Calculated properties

| crystal | symmetry | case | functional | remark | result |
|---|---|---|---|---|---|
| Ca2MgAg4Cd3 | P-4m2 | - | r²SCAN | - | bulk modulus 54 GPa |
| Sr3Ce2ZrP6 | C2/m | - | r2SCAN+rVV10 | - | nearest neighbours (Zr–P) 2.73 Å; nearest neighbours (Ce–P) 2.84 Å; nearest neighbours (Sr–P) 3.05 Å |
| BaLaCuTe3 | Cmcm | - | r2SCAN+rVV10 | - | band centre from the valence band top (filled shells, Cu 3d) -1.85 eV; electrons per atom (filled shells, Te 5s) 1.8; band centre from the valence band top (filled shells, Te 5s) -10.52 eV; electrons per atom (filled shells, Te 5p) 4.9; band centre from the valence band top (filled shells, Te 5p) -2.16 eV |
| Sr2PdLiAs2 | P-6m2 | +0.5% uniaxial strain along [010] | r²SCAN | - | density of states within about 0.2 eV of the Fermi level 0.468 states/eV per atom; energy relative to the unstrained cell 0.178 meV/atom; uniaxial stress, positive in tension 0.539 GPa |
| RuCuAl | P-3m1 | - | SevenNet-0 (machine-learned potential) | - | lowest optical phonon at the zone centre (negative if imaginary) 70.25 cm⁻¹ |
| trigonal SrMg2Sb2 (0001) on a rhombohedral RbTmS2 (0001) substrate | - | - | r2SCAN+rVV10 | - | work of separation 0.18 J/m²; shortest distance across 3.66 Å; interface dipole 0.84 eV |
| P-4m2 InGaSb2(100) [zincblende (110)] on F-43m AgI(110) | - | - | HSE06 | not checked against measurements | valence offset (film less substrate) 1.18 eV; conduction offset (film less substrate) -0.98 eV |
| HfNbFe | Imma | on the lattice of TaNbFe | HISS | - | computed band gap 0.00 eV |
| Ca3Ag2Si | P4/mmm | - | PBEsol | - | lowest optical phonon at the zone centre (negative if imaginary) 67.45 cm⁻¹ |
| RbTlGa2I4 | P2/m | - | r2SCAN+rVV10 | - | field gradient Vzz (Rb) -1.36 ×10²¹ V/m²; field gradient's asymmetry (Rb) 0.34; quadrupole coupling size (Rb) 4.39 MHz; highest NQR line (Rb) 2.24 MHz; field gradient Vzz (Tl) -2.69 ×10²¹ V/m²; field gradient's asymmetry (Tl) 0.19 |
| SrNi3Ga2 | P6/mmm | - | r²SCAN | - | shear modulus 59.3 GPa; Young's modulus 151 GPa; Poisson ratio 0.27; density 7.14 g/cm³; hydrostatic bulk modulus 109 GPa; universal anisotropy index 0.10 |
| GaN (11−20) (wurtzite structure)/Sb (0001) interface | - | - | r2SCAN+rVV10 | this method failed its lab check | work of separation 0.59 J/m²; work of adhesion (at most twice the metal's surface energy) 0.59 J/m²; contact angle 14 degrees |
| BeZnSi2P4 | I-4 | temperature: 600, bands: hse06, carriers: holes, doping: 19 | r2SCAN's bands fitted to HSE06's (with spin-orbit coupling) | - | band gap of the bands used, in HSE06 with spin-orbit coupling 1.95 eV |
| cubic AgCl (100) on an orthorhombic Bi2SiO5 (100) substrate | - | - | r2SCAN+rVV10 | - | work of separation 0.782 J/m²; shortest distance across 2.36 Å; interface dipole -0.457 eV |
| LaAuBi | R-3m | - | r2SCAN+rVV10 | - | electrons per atom (filled shells, Bi 6s) 1.7; band centre from the Fermi level (filled shells, Bi 6s) -11.14 eV; electrons per atom (filled shells, Bi 6p) 3.6; band centre from the Fermi level (filled shells, Bi 6p) -2.59 eV |
| Cs3OsH7 | Fmm2 | - | r²SCAN | - | hole mass (along b) 9.9 m_e; hole mass (along a) 15 m_e; hole mass (along c) 17 m_e |
| Sr2GaSn | P21/m | - | r²SCAN | - | reflectance (450 nm) 45 %; reflectance (550 nm) 46 %; reflectance (633 nm) 46 %; reflectance (650 nm) 46 % |
| Y2(CN2)3 | C2/m | Si on N's site, site 4i at 0.31 0 0.67 | r2SCAN with HSE06 band edges | further charges may be stable | unpaired electrons (charge +3) 0.00; unpaired electrons (charge +2) 1; unpaired electrons (charge +1) 0.00; unpaired electrons (charge -1) 0.00 |
| Ni3Cu | Pnma | - | r²SCAN | - | plasma frequency 5.17 eV; rms Fermi velocity 3.38 ×10⁵ m/s; resistivity times mean free path 9.61 ×10⁻¹⁶ Ω m²; lowest plasma frequency 4.91 eV; highest plasma frequency 5.33 eV; resistivity times mean free path along best axis 8.94 ×10⁻¹⁶ Ω m² |
| Y2NiPd3Ge4 | P-4m2 | - | r²SCAN | - | bulk modulus 125 GPa |
| Gd6Al2GeS14 | P3 | - | r²SCAN | - | electrons per atom (filled shells, Gd 5d) 1.8; electrons per atom (filled shells, Gd 4f) 7.1; band centre from the valence band top (filled shells, Gd 4f) -4.38 eV; electrons per atom (filled shells, Al 3p) 1.6; electrons per atom (filled shells, Ge 4s) 1.2; band centre from the valence band top (filled shells, Ge 4s) -10.12 eV |
| ordered Hf0.5Zr0.5O2 | I41/a | valence-band holes | r2SCAN + SOC | - | highest power factor over relaxation time (300 K) 52 ×10¹⁰ W/(m K² s); highest power factor over relaxation time (600 K) 86 ×10¹⁰ W/(m K² s); highest power factor over relaxation time (900 K) 100 ×10¹⁰ W/(m K² s) |
| La0.5Y0.5ScO3/Na0.5Ag0.5NbO3 on Na0.5Ag0.5NbO3(001) | - | - | a dielectric-dependent hybrid + SOC | - | hole barrier from the first layer into the second -0.610 eV; computed first layer's gap 6.368 eV; computed second layer's gap 2.486 eV |
| GaAlNAs | Pmn21 | on the lattice of GaAlNP | vdW-DF3-opt2 | - | density of states within about 0.2 eV of the Fermi level 0.091 states/eV per atom |
| Mn2CoSn | Imm2 | (100) face | r²SCAN | - | work function 3.90 eV |
| AgCO3 | C2/c | - | r²SCAN | - | mean phonon frequency (Ag) 134 cm-1; mean phonon frequency (C) 952 cm-1; mean phonon frequency (O) 492 cm-1 |
| crystalline IrW–a-HfO2 interface, with 4.5 interfacial O atoms per nm² | - | - | r2SCAN with HSE06 band edges | a learned potential made the glass; doubtful | hole barrier 3.137 eV |
| CsBaPO4 | P21/m | (001) face | r²SCAN | - | surface energy 0.19 J/m2 |
| alpha-zirconium phosphate (Zr(HPO4)2·H2O) | - | H vacancy defect (Vac_H), site 4e at 0.31 0.72 0.83 | r2SCAN+rVV10 with HSE06 band edges | further charges may be stable; The perfect crystal gains by a distortion that a defect or a carrier set off in another calculation, so it is probably unstable at 0 K, and these numbers are for the undistorted form | unpaired electrons (charge 0) 1; unpaired electrons (charge -1) 0.00 |
| BaPtCu4 | P-6m2 | - | PET-OMAD-S (machine-learned potential) | - | shear modulus (Hill average) 34.77 GPa; Young's modulus (Hill average) 93.08 GPa; elastic constant C11 123.8 GPa; elastic constant C12 72.25 GPa; elastic constant C13 78.04 GPa; elastic constant C33 173.2 GPa |
| Na3LiCrSbO6 | C2 | - | r2SCAN+U | - | largest spin moment within a sphere 2.47 μB |
| BiAs2S4 | P1 | - | r2SCAN+rVV10 | - | bulk over shear modulus 1.99; longitudinal sound speed 2.92 km/s; transverse sound speed 1.60 km/s; mean sound speed 1.78 km/s; Debye temperature 182 K; minimum lattice thermal conductivity 0.40 W/(m K) |